Simulation summary

compound & symmetry & theory & remark & result \\
\hline
orthorhombic YMoN$_3$ & No. 62 & r2SCAN meta-GGA & - & unit cell volume (20 atoms) 294.0 Å³ \\
triclinic CdGaAlSe$_3$Te & No. 1 & DFT (PBEsol) & - & unit cell volume 188.7 Å³; number of formula units Z 1; volume per atom 26.95 Å³ \\
monoclinic BaLaMgSbO$_6$ & No. 11 & r2SCAN meta-GGA & - & unit cell volume (20 atoms) 261.2 Å³ \\
Ti2NbN3 & I4/mmm & DFT (PBEsol) & - & unit cell volume 116.9 Å³; number of formula units Z 2 \\
trigonal La$_3$Ga$_5$SnO$_{14}$ & No. 143 & r2SCAN meta-GGA & - & unit cell volume 306.8 Å³; number of formula units Z 1; volume per atom 13.34 Å³ \\
monoclinic Li$_3$Al$_2$Bi$_2$ & No. 12 & DFT (PBE) & - & unit cell volume (14 atoms) 333.7 Å³ \\
V5Mo & P4/mmm & BLYP & - & unit cell volume (6 atoms) 86.02 Å³ \\
BaSrZn2In2 & P-3m1 & r2SCAN meta-GGA & - & unit cell volume 174.2 Å³; number of formula units Z 1; volume per atom 29.03 Å³ \\
orthorhombic SrAl$_3$Ga & No. 22 & PET-OMat-S (machine-learned potential) & - & unit cell volume 446.9 Å³; number of atoms in the cell 20 \\
β-indium(III) selenide & No. 166 & PBE+D3(BJ) & - & unit cell volume (hexagonal axes, 15 atoms) 373.9 Å³; volume per atom 24.93 Å³ \\
orthorhombic Ba$_2$Sb & No. 62 & PET-OMAD-S (machine-learned potential) & - & unit cell volume 482.1 Å³; number of formula units Z 4 \\
hexagonal BaInPb & No. 194 & r2SCAN meta-GGA & - & unit cell volume 430.8 Å³; number of atoms in the cell 12 \\
rhombohedral In$_2$CTe & No. 160 & PET-OMAD-S+D3(BJ) (machine-learned potential) & - & unit cell volume (hexagonal axes, 12 atoms) 281.5 Å³ \\
cubic Fe$_4$N (tetrairon nitride) & No. 221 & SevenNet-l3i5 (machine-learned potential) & - & unit cell volume 50.60 Å³; number of atoms in the cell 5 \\
monoclinic La$_4$ZnCd$_2$HgSi$_4$ & No. 5 & DFT (PBEsol) & - & unit cell volume 566.1 Å³; number of formula units Z 2; volume per atom 23.59 Å³ \\
orthorhombic ZrGe$_2$ (zirconium digermanide) & No. 63 & DFT (PBEsol) & - & unit cell volume 213.1 Å³; number of formula units Z 4; volume per atom 17.76 Å³ \\
tetragonal CaNi$_2$P$_2$ & No. 139 & DFT (PBE) & - & unit cell volume 145.1 Å³; number of formula units Z 2 \\
SnSi3C4 & P3m1 & PET-OMat-S (machine-learned potential) & - & unit cell volume 95.22 Å³; number of atoms in the cell 8 \\
tetragonal Ti$_5$Pt$_3$ & No. 123 & PET-OMat-S (machine-learned potential) & - & unit cell volume 128.3 Å³; number of atoms in the cell 8 \\
tetragonal Rb$_2$ScCl$_5$ & No. 123 & r²SCAN+D3(BJ)-ATM+SOC & - & unit cell volume 255.1 Å³; number of atoms in the cell 8 \\
BiRuFe2O6 & R3 & DFT (PBEsol) & - & unit cell volume (hexagonal axes) 341.1 Å³; number of formula units Z 3 \\
tetragonal MgFeGa & No. 107 & DFT-LDA & not the ground state & unit cell volume 83.00 Å³; number of formula units Z 2 \\
karrooite (magnesium dititanate) & - & DFT (PBE) & - & unit cell volume (Z = 4) 373.5 Å³ \\
orthorhombic TiNb$_2$Mn & No. 71 & r2SCAN meta-GGA & - & unit cell volume 125.8 Å³; number of atoms in the cell 8 \\